r2SCAN+U run on rhombohedral Mn15NiO32 in R-3m finished: Bader partial charge averaged over Ni sites = 1.53 e, Bader partial charge averaged over Mn sites = 1.99 e, Bader partial charge averaged over O sites = -0.98 e
r2SCAN run on CrFe in P4/nmm finished: Bader partial charge averaged over Cr sites = 0.21 e, Bader partial charge averaged over Fe sites = -0.21 e
r2SCAN run on orthorhombic CoLu2B6 in Pbam finished: Bader partial charge averaged over Lu sites = 1.70 e, Bader partial charge averaged over Co sites = 0.26 e, Bader partial charge averaged over B sites = -0.61 e
r2SCAN run on FrCuF5 in Immm finished: Bader partial charge averaged over Fr sites = 0.97 e, Bader partial charge averaged over Cu sites = 1.82 e, Bader partial charge averaged over F sites = -0.56 e
r2SCAN run on monoclinic Au5Pd5Ni2 in C2/m finished: Bader partial charge averaged over Ni sites = 0.46 e, Bader partial charge averaged over Pd sites = 0.00 e, Bader partial charge averaged over Au sites = -0.18 e
r2SCAN run on monoclinic Ir7Y3Si4 in C2/m finished: Bader partial charge averaged over Y sites = 1.78 e, Bader partial charge averaged over Ir sites = -1.26 e, Bader partial charge averaged over Si sites = 0.86 e
r2SCAN+U run on monoclinic Sn5Cr3Li4O16 in Cm finished: Bader partial charge averaged over Li sites = 0.90 e, Bader partial charge averaged over Cr sites = 1.82 e, Bader partial charge averaged over Sn sites = 2.46 e, Bader partial charge averaged over O sites = -1.33 e
r2SCAN run on monoclinic AmMnOTe2 in C2/m finished: Bader partial charge averaged over Mn sites = 1.08 e, Bader partial charge averaged over Am sites = 1.71 e, Bader partial charge averaged over O sites = -1.32 e, Bader partial charge averaged over Te sites = -0.74 e
r2SCAN run on monoclinic Al4La2Ba6O15 in P2/c finished: Bader partial charge averaged over Ba sites = 1.57 e, Bader partial charge averaged over La sites = 2.10 e, Bader partial charge averaged over Al sites = 2.54 e, Bader partial charge averaged over O sites = -1.58 e
r2SCAN+rVV10 run on Cs6Au2IBr3 in C2/m finished: Bader partial charge averaged over Cs sites = 0.81 e, Bader partial charge averaged over Au sites = -0.79 e, Bader partial charge averaged over I sites = -0.80 e, Bader partial charge averaged over Br sites = -0.83 e
r2SCAN run on black dioptase (CuSiO3) in R-3 finished: Bader partial charge averaged over Cu sites = 1.22 e, Bader partial charge averaged over Si sites = 3.33 e, Bader partial charge averaged over O sites = -1.52 e
r2SCAN+U run on monoclinic ULiNa2Br6 in P2_1/c finished: Bader partial charge averaged over Na sites = 0.89 e, Bader partial charge averaged over Li sites = 0.92 e, Bader partial charge averaged over U sites = 2.02 e, Bader partial charge averaged over Br sites = -0.79 e
r2SCAN run on BaMg2ZnSi in I4mm finished: Bader partial charge averaged over Ba sites = 1.19 e, Bader partial charge averaged over Mg sites = 1.34 e, Bader partial charge averaged over Zn sites = -1.60 e, Bader partial charge averaged over Si sites = -2.27 e
r2SCAN+U run on triclinic MoSmBa2O6 in P-1 finished: Bader partial charge averaged over Ba sites = 1.58 e, Bader partial charge averaged over Sm sites = 2.15 e, Bader partial charge averaged over Mo sites = 2.67 e, Bader partial charge averaged over O sites = -1.33 e
r2SCAN run on tetragonal PtCr3N in P-4m2 finished: Bader partial charge averaged over Cr sites = 1.10 e, Bader partial charge averaged over Pt sites = -1.60 e, Bader partial charge averaged over N sites = -1.70 e
r2SCAN+rVV10 run on rhombohedral C12H30IN6NaO6 in R-3 finished: Bader partial charge averaged over Na sites = 0.90 e, Bader partial charge averaged over C sites = 0.44 e, Bader partial charge averaged over O sites = -1.22 e, Bader partial charge averaged over N sites = -1.12 e, Bader partial charge averaged over H sites = 0.28 e, Bader partial charge averaged over I sites = -0.71 e
r2SCAN+rVV10 run on triclinic C15H19NO2 in P-1 finished: Bader partial charge averaged over C sites = 0.20 e, Bader partial charge averaged over H sites = 0.03 e, Bader partial charge averaged over O sites = -1.19 e, Bader partial charge averaged over N sites = -1.26 e
r2SCAN+rVV10 run on monoclinic CeCaRb2S4 in P2/m finished: Bader partial charge averaged over Rb sites = 0.80 e, Bader partial charge averaged over Ca sites = 1.52 e, Bader partial charge averaged over Ce sites = 1.98 e, Bader partial charge averaged over S sites = -1.27 e
r2SCAN run on cubic Rh4Tb3Ge13 in Pm-3n finished: Bader partial charge averaged over Tb sites = 1.61 e, Bader partial charge averaged over Rh sites = -0.84 e, Bader partial charge averaged over Ge sites = -0.11 e
r2SCAN+U run on monoclinic FeLiF5 in C2/c finished: Bader partial charge averaged over Li sites = 0.93 e, Bader partial charge averaged over Fe sites = 2.26 e, Bader partial charge averaged over F sites = -0.64 e
r2SCAN run on Tb3Cu3Sb4 in I-43d finished: Bader partial charge averaged over Tb sites = 1.61 e, Bader partial charge averaged over Cu sites = -0.46 e, Bader partial charge averaged over Sb sites = -0.86 e
r2SCAN+U run on orthorhombic Rb3CoNO3Cl4 in Pnma finished: Bader partial charge averaged over Rb sites = 0.89 e, Bader partial charge averaged over Co sites = 1.20 e, Bader partial charge averaged over N sites = 0.88 e, Bader partial charge averaged over Cl sites = -0.74 e, Bader partial charge averaged over O sites = -0.60 e
r2SCAN run on rhombohedral Nb8ZrHf3 in R3m finished: Bader partial charge averaged over Hf sites = 1.06 e, Bader partial charge averaged over Zr sites = 1.15 e, Bader partial charge averaged over Nb sites = -0.54 e
r2SCAN run on Yb2Ga in Pnma finished: Bader partial charge averaged over Yb sites = 1.07 e, Bader partial charge averaged over Ga sites = -2.14 e
r2SCAN+rVV10 run on monoclinic PaTlNa2Te4 in P2/m finished: Bader partial charge averaged over Na sites = 0.86 e, Bader partial charge averaged over Tl sites = 0.42 e, Bader partial charge averaged over Pa sites = 1.90 e, Bader partial charge averaged over Te sites = -1.01 e
r2SCAN run on orthorhombic SnRu4Hf3 in Pmmm finished: Bader partial charge averaged over Hf sites = 1.63 e, Bader partial charge averaged over Ru sites = -1.32 e, Bader partial charge averaged over Sn sites = 0.38 e
r2SCAN run on monoclinic Lu2EuF8 in C2/m finished: Bader partial charge averaged over Eu sites = 1.74 e, Bader partial charge averaged over Lu sites = 2.37 e, Bader partial charge averaged over F sites = -0.81 e
r2SCAN run on monoclinic NbHf2C2 in C2/c finished: Bader partial charge averaged over Hf sites = 1.56 e, Bader partial charge averaged over Nb sites = 1.19 e, Bader partial charge averaged over C sites = -2.15 e
r2SCAN run on orthorhombic Zr2ScN2 in Immm finished: Bader partial charge averaged over Sc sites = 1.53 e, Bader partial charge averaged over Zr sites = 1.24 e, Bader partial charge averaged over N sites = -2.01 e
r2SCAN+rVV10 run on rhombohedral PdAg3Cl8 in R-3m finished: Bader partial charge averaged over Ag sites = 0.71 e, Bader partial charge averaged over Pd sites = 1.05 e, Bader partial charge averaged over Cl sites = -0.40 e
r2SCAN+U run on monoclinic Fe2NaO3 in P2_1/m finished: Bader partial charge averaged over Na sites = 0.86 e, Bader partial charge averaged over Fe sites = 1.64 e, Bader partial charge averaged over O sites = -1.38 e
r2SCAN+rVV10 run on hexagonal AuRb5P2 in P6_3/mmc finished: Bader partial charge averaged over Rb sites = 0.71 e, Bader partial charge averaged over Au sites = -0.71 e, Bader partial charge averaged over P sites = -1.42 e